Simulation summary

Within r2SCAN+rVV10, Fm-3m Al(100) on P4/mmm K2PtCl4(111) (remark: this method failed a lab check: work of separation) is found to have an interfacial work of separation of 0.686 J m-2.
MgPt4CuAl2 [R-3m] was studied in r2SCAN, where its EFG tensor eigenvalue V<sub>zz</sub> for Mg equals 0.10 ×10²¹ V/m², its η<sub>Q</sub>(Mg) equals 0.00, its unsigned quadrupole coupling constant (QCC) of Mg equals 0.471 MHz, its highest nuclear quadrupole resonance frequency of magnesium equals 0.141 MHz, its EFG tensor eigenvalue V<sub>zz</sub> for Cu equals -0.06 ×10²¹ V/m² and its η<sub>Q</sub>(Cu) equals 0.00.
Within r2SCAN+U+rVV10 shifted to the HSE06 gap, CdCl2-type NiI<sub>2</sub> is found to have a calculated absorption onset relative to the band gap of 0.37 eV, a photon energy at which the direct absorption coefficient reaches 10 μm⁻¹ of 2.90 eV, an α<sub>direct</sub> at λ = 589 nm of 0.00 per μm and a η<sub>max</sub> of an ideal 0.5 μm thick solar cell (direct transitions only) of 8.1 %.
Within r2SCAN, the La-Rh-Zn compound La<sub>2</sub>Rh<sub>2</sub>Zn [C2/c, No. 15] is found to have a C11 of 113 GPa, a C12 of 62.1 GPa, a C13 of 71.1 GPa, a C22 of 117 GPa, a C23 of 82.5 GPa and a C33 of 121 GPa.
ordered Ba<sub>0.5</sub>Ca<sub>0.5</sub>Be<sub>2</sub>P<sub>2</sub> [Cmmm, No. 65] was studied in HSE06, where its calculated minimum vertical gap between the valence and conduction bands equals 1.37 eV.
Within r2SCAN+rVV10 shifted to the HSE06 gap, Cs2HfBi2 [Ibam] is found to have a long-wavelength refractive index of 2.81, an ε<sub>inf</sub> of 7.90, a n at 589 nm of 2.90, a Δn (long-wavelength limit) of 0.871, a 589 nm birefringence of 0.734 and a photon energy at which the direct absorption coefficient reaches 1 μm⁻¹ of 0.93 eV.
Within r2SCAN, the Y-Ni-Pt-Al compound Y<sub>2</sub>Ni<sub>2</sub>Pt<sub>5</sub>Al [P4/mbm, No. 127] is found to have an EFG tensor eigenvalue V<sub>zz</sub> for Y of -3.78 ×10²¹ V/m², a η<sub>Q</sub>(Y) of 0.36, an EFG tensor eigenvalue V<sub>zz</sub> for Ni of 3.23 ×10²¹ V/m², an unsigned quadrupole coupling constant (QCC) of Ni of 12.6 MHz and a highest nuclear quadrupole resonance frequency of nickel of 6.36 MHz.
Within SCAN, cesium mercury tin sulfide (Cs<sub>2</sub>HgSn<sub>3</sub>S<sub>8</sub>) [P2<sub>1</sub>2<sub>1</sub>2<sub>1</sub>, No. 19] is found to have a calculated band gap E<sub>g</sub> of 2.1 eV. Measurements on it find a band gap of 2.72 eV (orthorhombic).
Within r2SCAN shifted to the HSE06 gap + spin-orbit coupling, AgBiP<sub>2</sub>S<sub>6</sub> [P-1, No. 2] is found to have a long-wavelength refractive index of 2.84, an ε<sub>inf</sub> of 8.09, a n at 589 nm of 3.32, a Δn (long-wavelength limit) of 0.177, a 589 nm birefringence of 0.226 and a photon energy at which the direct absorption coefficient reaches 1 μm⁻¹ of 1.93 eV.
CaSbO<sub>2</sub>I [Cmcm, No. 63] was studied in r2SCAN, where its density of states effective mass for electrons equals 1.4 mₑ, its conduction band effective density of states N<sub>c</sub> at room temperature equals 3.9e+19 cm⁻³, its E<sub>CB2</sub> − E<sub>CB1</sub> equals 0.07 eV, its hole effective mass equals 1.3 mₑ, its density of states effective mass of holes equals 2.1 mₑ and its N<sub>V</sub> (300 K) equals 7.4e+19 cm⁻³.
ordered Sc<sub>0.5</sub>In<sub>0.25</sub>Al<sub>0.25</sub>N [R-3m, No. 166] was studied in PET-OMAD-S (machine-learned potential), where its cell volume per atom equals 11 Å^3/atom.
Within r2SCAN+rVV10, Ca<sub>3</sub>SbP [Pnma, No. 62] (temperature: 600 K) is found to have a phonon frequency at which cumulative κ<sub>lat</sub> reaches 50% of the total of 114 cm⁻¹ and a phonon frequency at which cumulative κ<sub>lat</sub> reaches 90% of the total of 242 cm⁻¹.
LiNbO3-type LiOsO<sub>3</sub> [R3c, No. 161] was studied in r2SCAN, where its density of states effective mass for electrons equals 1.8 mₑ, its conduction band effective density of states N<sub>c</sub> at room temperature equals 6e+19 cm⁻³, its energy separation to the next conduction band of the same spin equals 0.46 eV, its hole effective mass equals 1.1 mₑ, its density of states effective mass of holes equals 4.4 mₑ and its N<sub>V</sub> (300 K) equals 2.3e+20 cm⁻³.
Within r2SCAN, 8H-SiC [P63mc] (remark: signs depend on the cell's orientation) is found to have a nonlinear optical coefficient d<sub>33</sub> of 11.2 pm/V and a nonlinear optical coefficient d<sub>31</sub> of -5.65 pm/V.
Within SevenNet-l3i5 (machine-learned potential), the Hf-Cu-Cd compound HfCuCd [P4/nmm, No. 129] is found to have a cell volume per atom of 19 Å^3/atom.
Within r2SCAN, a hydrogen interstitial (H<sub>i</sub>) in Ho-Co-Ga compound Ho<sub>2</sub>CoGa<sub>8</sub> [P4/mmm, No. 123] (remark: in a cell of 22 atoms) is found to have a H–host binding energy for a single guest atom of -0.62 eV and a ΔV<sub>rel</sub>(H_i) of 4.5 Å3.
scandium iridium germanide (Sc<sub>6</sub>IrGe<sub>2</sub>) [P-62m, No. 189] was studied in r2SCAN, where its shortest Sc–Ir distance equals 2.71 Å and its shortest Sc–Ge distance equals 2.78 Å.
potassium vanadium sulfide (KV<sub>5</sub>S<sub>8</sub>) [Cm, No. 8] (temperature: 600 K) was studied in r2SCAN, where its κ<sub>L</sub> along a equals 1.3 W m-1 K-1, its κ<sub>ph</sub> ∥ b equals 3.1 W m-1 K-1 and its κ<sub>ph</sub> ∥ c equals 1.2 W m-1 K-1.
Within r2SCAN+U and HSE06, CaLaCrTaO<sub>6</sub> [Pc, No. 7] is found to have a C46 of -8.2 GPa.
Ca3Si5 [Fdd2] was studied in r2SCAN, where its Fermi-level density of states equals 0.18 per eV per atom.
The (001) surface plane of zirconium telluride (ZrTe<sub>2</sub>) [C2/m, No. 12] (14.5 Å thin film) was studied in HISS, where its calculated band gap E<sub>g</sub> equals 0.0 eV.
Within HSE06 + spin-orbit coupling, electrons in andalusite-type Al<sub>2</sub>GeO<sub>5</sub> is found to have a Seebeck coefficient at room temperature and a carrier concentration of 1e+18 cm⁻³ of -381 μV K⁻¹, a Seebeck coefficient at room temperature and a carrier concentration of 1e+19 cm⁻³ of -192 μV K⁻¹ and a Seebeck coefficient at room temperature and a carrier concentration of 1e+20 cm⁻³ of -58 μV K⁻¹.
Electrons in Mg2TiO4 [P4122] was studied in HSE06 + spin-orbit coupling, where its Seebeck coefficient at room temperature and a carrier concentration of 1e+18 cm⁻³ equals -678 μV K⁻¹, its Seebeck coefficient at room temperature and a carrier concentration of 1e+19 cm⁻³ equals -480 μV K⁻¹, its Seebeck coefficient at room temperature and a carrier concentration of 1e+20 cm⁻³ equals -286 μV K⁻¹ and its Seebeck coefficient at room temperature and a carrier concentration of 1e+21 cm⁻³ equals -120 μV K⁻¹.
Within PBEsol+DMFT, cobalt nitride (Co<sub>2</sub>N) [Pbcn, No. 60] is found to have a maximum dynamically screened moment of a d shell in the paramagnetic state of 0.309 Bohr magnetons, a largest unscreened (instantaneous) d-shell local moment of 1.546 Bohr magnetons and a quasiparticle mass renormalization of 1.643.